Q: What does PBEsol+DMFT give for Ru2Ir2Co (Immm)?
A: The Sommerfeld parameter γ is 16.770 mJ/(mol K²).

Q: What does r²SCAN give for CaIr2Al10 (Cmcm)?
A: The energy above the hull (EAH) is 0.0 meV/atom, the E_coh is 4.60 eV per atom, the density of states at the Fermi energy is 0.15 per eV per atom, the γ_bare is 4.7 mJ/(mol K²), the ρ_calc is 5.47 g cm⁻³ and the formation energy E_f calculated with spin–orbit coupling (SOC) is -0.573 eV per atom.

Task: estimate the r²SCAN+U result for Tl2Co3ScF12 (C2/m).
Answer: energy above the hull (EAH) 50 meV/atom, density of states at the Fermi energy 0.47 per eV per atom, γ_bare 20.2 mJ/(mol K²), ρ_calc 4.93 g cm⁻³ and formation energy E_f calculated with spin–orbit coupling (SOC) -2.623 eV per atom

Task: estimate the r²SCAN result for β-zirconium monosilicide (ZrSi).
Answer: minimum optical phonon frequency ω_min at the Γ point (imaginary modes negative) 159.9 cm^-1, coefficient of linear expansion at 300 K averaged over the three principal axes 7.395 10⁻⁶/K, Gruneisen gamma at 300 K 1.587, isobaric heat capacity at 300 K 44.54 J/(mol K) and entropy at 298.15 K 47.64 J/(mol K)
When ZrSi (phase not stated) is measured, the linear thermal expansion coefficient is 8.3 10⁻⁶/K.

Task: estimate the PBEsol+DMFT result for CoNi2Ag3Al6 (Pm).
Answer: Sommerfeld parameter γ 12.71 mJ/(mol K²)

Q: What does r²SCAN+U give for NiP2O7 (P21)?
A: The heat capacity at constant volume (50 K) is 15 J/(mol K), the heat capacity at constant volume (100 K) is 50 J/(mol K), the heat capacity at constant volume (200 K) is 112 J/(mol K), the heat capacity at constant volume (298 K) is 154 J/(mol K), the heat capacity at constant volume (600 K) is 212 J/(mol K) and the heat capacity at constant volume (1000 K) is 234 J/(mol K).

Q: What does r²SCAN+rVV10 give for 2H-lanthanum(II) bromide (LaBr2)?
A: The heat capacity at constant volume (50 K) is 37.2 J/(mol K), the heat capacity at constant volume (100 K) is 60.6 J/(mol K), the heat capacity at constant volume (200 K) is 70.8 J/(mol K), the heat capacity at constant volume (298 K) is 72.9 J/(mol K), the heat capacity at constant volume (600 K) is 74.4 J/(mol K) and the heat capacity at constant volume (1000 K) is 74.7 J/(mol K).

Q: What does r²SCAN+U give for Co2SiO4 (Pnma)?
A: The heat capacity at constant volume (50 K) is 13.3 J/(mol K), the heat capacity at constant volume (100 K) is 47.6 J/(mol K), the heat capacity at constant volume (200 K) is 97.3 J/(mol K), the heat capacity at constant volume (298 K) is 124.6 J/(mol K), the heat capacity at constant volume (600 K) is 156.8 J/(mol K) and the heat capacity at constant volume (1000 K) is 168.0 J/(mol K).
As measured, it has a heat capacity of 32.014 cal/(mol K) (298 K).

Task: estimate the r²SCAN result for Dy2RhSi3 (P63/mmc).
Answer: energy above the hull (EAH) 0.0 meV/atom, density of states at the Fermi energy 0.25 per eV per atom, γ_bare 3.60 mJ/(mol K²) and ρ_calc 7.52 g cm⁻³

Q: What does r²SCAN give for Ru4ZnAl5 (P4/mmm)?
A: The energy above the hull (EAH) is 72 meV/atom, the E_coh is 5.09 eV per atom, the density of states at the Fermi energy is 0.58 per eV per atom, the γ_bare is 13.7 mJ/(mol K²) and the ρ_calc is 7.43 g cm⁻³.

Task: estimate the r²SCAN result for Nb2RhPd (P4/mmm).
Answer: energy above the hull (EAH) 29 meV/atom, E_coh 5.99 eV per atom, density of states at the Fermi energy 0.85 per eV per atom, γ_bare 8.00 mJ/(mol K²) and ρ_calc 10.34 g cm⁻³

Task: estimate the PET-OMAD-S (machine-learned potential) result for CaPbF4 (P4/mmm).
Answer: coefficient of linear expansion at 300 K averaged over the three principal axes 23.89 10⁻⁶/K, Gruneisen gamma at 300 K 2.188, isobaric heat capacity at 300 K 144.12 J/(mol K) and entropy at 298.15 K 181.86 J/(mol K)

Task: estimate the PBEsol+DMFT result for Y2RhGe (Amm2) (on the lattice of Y2AuGe).
Answer: Sommerfeld parameter γ 7.196 mJ/(mol K²)

Task: estimate the r²SCAN result for HfCuIn (Cmcm).
Answer: energy above the hull (EAH) 58 meV/atom, E_coh 4.42 eV per atom, density of states at the Fermi energy 0.42 per eV per atom, γ_bare 3.00 mJ/(mol K²), ρ_calc 11.06 g cm⁻³ and formation energy E_f calculated with spin–orbit coupling (SOC) -0.200 eV per atom

Q: What does r²SCAN give for Ba4Ga3Sn (Pmm2)?
A: The energy above the hull (EAH) is 75 meV/atom, the E_coh is 3.04 eV per atom, the density of states at the Fermi energy is 0.61 per eV per atom, the γ_bare is 11.52 mJ/(mol K²), the ρ_calc is 4.95 g cm⁻³ and the formation energy E_f calculated with spin–orbit coupling (SOC) is -0.554 eV per atom.

Q: What does r²SCAN give for Sc2Pd8As (P4/mmm)?
A: The energy above the hull (EAH) is 0.0 meV/atom, the E_coh is 4.77 eV per atom, the density of states at the Fermi energy is 0.21 per eV per atom, the γ_bare is 5.5 mJ/(mol K²) and the ρ_calc is 9.67 g cm⁻³.